| crystal | symmetry | method | result |
|---|---|---|---|
| GeNiSi | Pmn2$_{1}$ | PET-OMat-S (machine-learned potential) | unit-cell volume 88.10 Å³; number of formula units Z 2 |
| GeNiO$_{4}$Zn | Pnma | PBE+U | volume of the unit cell 316.1 Å³; number of atoms in the cell 28 |
| BaBi$_{2}$Mn$_{2}$ | I4/mmm | r2SCAN meta-GGA | volume of the unit cell 300.0 Å³; number of formula units Z 2 |
| Br$_{2}$Co | Pna2$_{1}$ | HSE06 hybrid DFT | unit cell volume 396.0 Å³; number of formula units Z 4 |
| tetragonal ErNi4P2 | P42/mnm, no. 136 | r2SCAN meta-GGA | unit cell volume (Z = 2) 175.6 Å³ |
| trigonal Ta2NbMoP4 | P3m1, no. 156 | PET-OMAD-S (machine-learned potential) | unit cell volume (Z = 1) 120.8 Å³ |
| rock-salt InN | Fm-3m | DFT-LDA | volume of the unit cell (Z = 4) 98.10 Å³ |
| Mo$_{5}$Ta$_{2}$ | C2/m | MACE-MPA-0 (machine-learned potential) | unit-cell volume (Z = 2) 228.4 Å³; volume per atom 16.31 Å³ |
| α-SnS | Pnma | PET-OMat-S (machine-learned potential) | cell volume (8 atoms) 205.4 Å³ |
| Cu$_{3}$Ni$_{2}$Ru | Pm | DFT (PBEsol) | conventional cell volume (6 atoms) 68.38 Å³; volume per atom 11.40 Å³ |
| Cu$_{3}$GaY$_{2}$ | Fmmm | r2SCAN meta-GGA | unit cell volume 907.7 Å³; number of atoms in the cell 48 |
| Al$_{3}$Sb$_{3}$Sc$_{10}$ | P-62m | r2SCAN meta-GGA | volume of the conventional unit cell 357.9 Å³; number of formula units Z 1; volume per atom 22.37 Å³ |
| Br$_{5}$Cl$_{7}$Cs$_{4}$Sn$_{4}$ | Pm | rev-vdW-DF2 | unit cell volume (20 atoms) 695.9 Å³ |
| Cu$_{2}$HfScSi$_{2}$ | P2$_{1}$/m | DFT (PBEsol) | cell volume 180.7 Å³; number of formula units Z 2 |
| NiSi | Pmmn | optB88-vdW | volume of the conventional unit cell (4 atoms) 47.22 Å³ |
| Sc2OsSi | Fm-3m | r²SCAN+rVV10 | volume of the unit cell 266.7 Å³; number of atoms in the cell 16 |
| MoO$_{6}$Y$_{3}$ | R-3 | DFT (PBEsol) | conventional cell volume (hexagonal axes, 60 atoms) 829.9 Å³ |
| AsB$_{5}$P$_{2}$Sb$_{2}$ | C2 | MACE-MPA-0 (machine-learned potential) | volume of the unit cell (20 atoms) 293.3 Å³ |
| B$_{6}$Fe$_{7}$Ni$_{16}$ | F-43m | r2SCAN meta-GGA | unit-cell volume 1139 Å³; number of atoms in the cell 116; volume per atom 9.820 Å³ |
| ZrTiO4 | P21/m | DFT (PBEsol) | volume of the unit cell (12 atoms) 136.2 Å³ |
| Ca$_{2}$InPt$_{2}$ | C2/c | PET-OMAD-S (machine-learned potential) | unit cell volume 442.3 Å³; number of formula units Z 4 |
| hexagonal CdTe | - | bond-order (force field) | unit cell volume 136.3 Å³; number of formula units Z 2 |
| HgCoS2 | R-3m | r2SCAN meta-GGA | cell volume (hexagonal axes) 221.2 Å³; number of formula units Z 3 |
| Al$_{3}$As$_{2}$Ga$_{2}$P$_{3}$ | Imm2 | r2SCAN meta-GGA | unit cell volume (20 atoms) 427.0 Å³ |